Ag6Au5In (Immm) by r2SCAN => mean atoms-in-molecules (AIM) charge on Ag 0.14 e, mean atoms-in-molecules (AIM) charge on Au -0.31 e, mean atoms-in-molecules (AIM) charge on In 0.67 e
GaN (P63mc), Be migration by the vacancy mechanism, wurtzite, on Ga's site, paired with a vacancy of Ga, charge -4 by r2SCAN (remark: The guest and the vacancy have formal charges of one sign, so they may repel, and be kept together only by the definition) => E_mig within the (0 0 1) plane 2.01 eV, maximum E_saddle among steps that move the dopant 2.01 eV, upper limit on E_mig for 3D diffusion 2.26 eV
TaCu3 (Fm-3m) by rSCAN (remark: doubtful: it includes the strain energy of another functional's geometry) => heat of formation 0.12 eV per atom
monoclinic zirconium dioxide, silicon-chlorine pair (Si_Zr–Cl_O) by r2SCAN (remark: Cl_O–Si_Zr(+5) can rearrange into a lower defect; Cl_O–Si_Zr(+5) may not be converged; the host may rearrange around Cl_O–Si_Zr(+5)) => metastable transition level ε(+4/+5) measured from the VBM -0.56 eV
Rb6Si2O7 (P2_1/c) by r2SCAN => high-frequency dielectric constant 2.58, ionic permittivity 5.17, refractive index 1.61, birefringence magnitude 0.006, reflectivity below the band gap 0.054, electronic polarizability volume 23.6 Å³ per formula unit
NbPt14Zn (P4/mmm) by r2SCAN => Zn quadrupolar coupling magnitude 3.29 MHz, maximum zinc nuclear quadrupole resonance (NQR) frequency 0.987 MHz
Na2Tm2B2TeO10 (P21/c) by r2SCAN => high-frequency dielectric constant 3.17, ionic permittivity 6.30, refractive index 1.78, birefringence magnitude 0.029, reflectivity below the band gap 0.079, electronic polarizability volume 19.9 Å³ per formula unit
Ca2ZnTeO6 (R-3) by r2SCAN => mean atomic volume 11.8 Å³/atom
AtBr2Cl (Cmc21) by r²SCAN+D3(BJ) => electron band mass 0.80 mₑ
La4RhSn2 (P21/m) by r2SCAN => heat of formation -0.79 eV per atom
CoPt3O6 (Cmmm) by r²SCAN+U => effective mass of holes in the c direction 0.28 mₑ, hole effective mass along [010] 34 mₑ
beta-silicon nitride, magnesium-boron pair (Mg_Si–B_Si) by HSE06 (remark: the host may rearrange around B_Si–Mg_Si(+1)) => total magnetization for charge state q = +1 2 Bohr magnetons
Sn4SbAs2 (I-42m), indium atom occupying an antimony lattice site (In_Sb), 1 in 5 by PBEsol => substitution energy E_sub -0.11 eV
Zr3MnN (Cmcm) by r2SCAN => ρλ product along the least favorable axis 37.8 ×10⁻¹⁶ Ω m²
melt-quenched amorphous Sb8Se92 (at.%) by r²SCAN+rVV10 (remark: a learned potential made the glass) => εs 11.6
AlNbBr8 (Cmcm) by r²SCAN+rVV10 => electron band mass 5.30 mₑ
TlSe2Cl6 (C2/c) by r²SCAN+rVV10 => mean atomic volume 29.8 Å³/atom
RbCdSbCl6 (P312) by r2SCAN => lattice parameter a 6.901 Å, cell length c 7.225 Å, crystal density 2.966 g/cm3, mean nearest-neighbour (NN) spacing 2.721 Å, mean bond length at the Cl site for 2-fold coordination 2.658 Å
CsGdZnO3 (Cmcm) by HSE06 => calculated lowest direct bandgap 4.52 eV, calculated band gap with SOC 4.36 eV
Ba2RhO4 (I4_1/acd), at 300 K by r2SCAN => phonon frequency below which 50% of the heat is carried 62 cm⁻¹, phonon frequency below which 90% of the heat is carried 283 cm⁻¹
Ba3ThSe5S2 (Imm2), thorium-site vacancy (V_Th) by DD-RSH-CAM => transition level ε(+3/+4) measured from the VBM 0.41 eV, transition level ε(+3/+4) measured down from the CBM 2.55 eV, transition level ε(0/+1) measured from the VBM 0.94 eV, transition level ε(0/+1) measured down from the CBM 2.01 eV, transition level ε(-2/0) measured from the VBM 1.45 eV, transition level ε(-2/0) measured down from the CBM 1.50 eV
InB3O6 (C2) by r2SCAN => mean atoms-in-molecules (AIM) charge on In 2.06 e, mean atoms-in-molecules (AIM) charge on B 2.43 e, mean atoms-in-molecules (AIM) charge on O -1.56 e
Ba2ZnCuP2 (P-6m2) by PBEsol (remark: without LO-TO splitting) => highest Γ-point phonon frequency 305 cm⁻¹
GeSiSe3 (C2/m) by strained cells' levels (r²SCAN, without spin-orbit coupling) => conduction-band deformation potential 3.3 eV